DFT results

Q: What does r2SCAN+U+rVV10 shifted to the HSE06 gap give for Cs2KMoCl6 in Fm-3m?
A: The onset of direct absorption at 10 per μm is 5.29 eV, the direct absorption at 589 nm is 0.00 per μm and the efficiency of an ideal solar cell 0.5 μm thick by direct absorption is 0.0 %.

Q: What does r2SCAN shifted to the HSE06 gap give for Zn3Sb4O6F6 in I-43m?
A: The onset of direct absorption at 10 per μm is 5.30 eV, the direct absorption at 589 nm is 0.00 per μm and the efficiency of an ideal solar cell 0.5 μm thick by direct absorption is 0.0 %.

Task: estimate the r2SCAN+rVV10 shifted to the HSE06 gap result for CsTaSiS5 in P-1.
Answer: onset of direct absorption at 10 per μm 1.94 eV and efficiency of an ideal solar cell 0.5 μm thick by direct absorption 28.1 %

Q: What does r2SCAN shifted to the HSE06 gap give for RbBiOsO6 in P312?
A: The onset of direct absorption at 10 per μm is 1.37 eV, the direct absorption at 589 nm is 53 per μm and the efficiency of an ideal solar cell 0.5 μm thick by direct absorption is 28.7 %.

Q: What does r2SCAN shifted to the HSE06 gap give for Hg2Ta2F11 in C2/c?
A: The onset of direct absorption at 10 per μm is 1.48 eV and the efficiency of an ideal solar cell 0.5 μm thick by direct absorption is 32.2 %.